Computed values

According to r2SCAN+rVV10, orthorhombic InNb$_4$Zr$_2$ (space group Cmmm) has a unit cell volume of 550.2 Å³, a number of formula units Z of 4 and a volume per atom of 19.65 Å³.
At the PET-OMat-S (machine-learned potential) level, rhombohedral Mn$_2$Te$_3$ (space group R-3) shows a unit cell volume (hexagonal axes) of 769.5 Å³, a number of atoms in the cell of 30 and a volume per atom of 25.65 Å³.
At the MACE-MPA-0 (machine-learned potential) level, tetragonal CuSr$_2$O$_4$ (space group I4/mmm) shows a unit cell volume (Z = 2) of 190.3 Å³.
According to r2SCAN+rVV10, Nb2Pt (space group P4/nmm) has a unit cell volume (Z = 2) of 102.4 Å³.
At the DFT-r2SCAN level, cubic barium bismuthate (space group Fm-3m) shows a unit cell volume of 668.0 Å³ and a number of formula units Z of 8.
According to r2SCAN+D4, monoclinic GaPH$_3$Cl (space group Cm) has a unit cell volume (12 atoms) of 203.4 Å³ and a volume per atom of 16.95 Å³.
According to DFT-PBEsol, Ti2GaGe3 (space group Pm) has a unit cell volume of 93.49 Å³, a number of atoms in the cell of 6 and a volume per atom of 15.58 Å³.
At the r2SCAN+rVV10 level, HgCdTe2 (space group Ibam) shows a unit cell volume of 522.4 Å³ and a number of atoms in the cell of 16.
At the DFT (LDA) level, cubic magnesium silicide shows a unit cell volume (12 atoms) of 250.1 Å³ and a volume per atom of 20.84 Å³.
According to DFT-PBEsol, rock-salt lead(II) selenide (space group Fm-3m) has a unit cell volume of 226.3 Å³ and a number of formula units Z of 4.
At the PBEsol+D3(BJ)-ATM level, K3H2Br (space group P-3m1) shows a unit cell volume of 149.3 Å³ and a number of atoms in the cell of 6.
According to DFT-PBEsol, NbNF (space group Cmmm) has a unit cell volume (12 atoms) of 149.0 Å³.